Calculated properties

compound; space group; method; result
C6H14Cl2MnN2O4; P21, #4; r2SCAN+rVV10; "main component V_zz of the EFG tensor at Mn -1.40 ×10²¹ V/m²; manganese electric field gradient (EFG) asymmetry parameter 0.98; abs(C_Q) for Mn 11.1 MHz; maximum manganese nuclear quadrupole resonance (NQR) frequency 2.96 MHz"
Y2RuAg; Fm-3m, #225; r2SCAN; "shear modulus μ 34.9 GPa; Young's modulus E 93.4 GPa; negative ratio of transverse to axial strain 0.34; density 7.51 g/cc; inverse volume compressibility 96.3 GPa; universal elastic anisotropy index 0.01"